Computed values

Au2ZnSiO4 (I-4), on the lattice of Ag2ZnSiO4 by DFT-HSE06 (remark: doubtful) → calculated energy band gap 0.50 eV
SrCaCd2F8 (I-4m2) by DFT-HSE06 → calculated energy band gap 6.48 eV
MgWN2 (P-6m2) by DFT-HSE06 → calculated energy band gap 1.46 eV
ZrO2 (P3121), on the lattice of TiO2 by AM05+U → calculated energy band gap 4.95 eV [measured: unstrained ZrO2 (phase not stated): band gap = 5.8 eV]
zinc-blende AlAs (F-43m), at 3 GPa by GW (G0W0@PBE) → calculated energy band gap 1.97 eV [measured: AlAs (F-43m) at ambient pressure: band gap = 2.17 eV (298 K)]
ScHf2N2 (Immm) by DFT-HSE06 → calculated energy band gap 0.00 eV
Li2Ca2Si5O13 (P-1) by DD-r2SCANH → calculated energy band gap 9.02 eV
Sr2TeF2 (I4/mmm) by DFT-HSE06 → calculated energy band gap 3.12 eV
La2SiO5 (C2/c) by DFT-HSE06 → calculated energy band gap 5.57 eV [measured: La2SiO5 (P21/c): optical gap = 4.94 eV (undoped, indirect Tauc plot, diffuse reflectance)]
Ba4PbS5 (I4) by r2SCAN+rVV10 → calculated energy band gap 2.55 eV
Pt5Ag (P4/mmm), -0.8% biaxial strain in the (100) plane by DFT-HSE06 → calculated energy band gap 0.00 eV
La2Ag2O5 (C2/m) by DFT-HSE06 → calculated energy band gap 0.00 eV
LiGa3Al6SnAs10 (R3m) by DFT-HSE06 → calculated energy band gap 1.64 eV
BiSe2 (C2/m) by r2SCAN+rVV10 → calculated energy band gap 0.94 eV
WTi2S2Se2Te2 (P3m1), on the lattice of WMo2S2Se2Te2 by HISS → calculated energy band gap 0.00 eV
Ti2RhPd (P4/mmm) by DFT-r2SCAN → calculated energy band gap 0.00 eV
MgNpBr6 (C2/m) by DFT-HSE06 → calculated energy band gap 2.76 eV
CsCl-type CoSi, +4.5% shear strain between [001] and [110] by DFT-HSE06 → calculated energy band gap 0.00 eV
Ba2SiSe2S2 (P21/m) by DFT (LDA) → calculated energy band gap 2.41 eV
InAt (Cmcm) by DFT-HSE06 → calculated energy band gap 1.01 eV
Ca3Au3Sn2 (Cmcm) by DFT-r2SCAN → calculated energy band gap 0.00 eV
TiTaAl, film with its surfaces parallel to the (10-10) planes, about 8 Å thick, with In for the outermost Al by WC → calculated energy band gap 0.00 eV
CsKHgO2 (I4mm) by DFT-r2SCAN → calculated energy band gap 2.39 eV
TaRuSi (Cmcm) by HSEsol+SOC → calculated energy band gap 0.00 eV [measured: TaRuSi (oI36, Ima2): band gap = 0 eV (a metal, no gap)]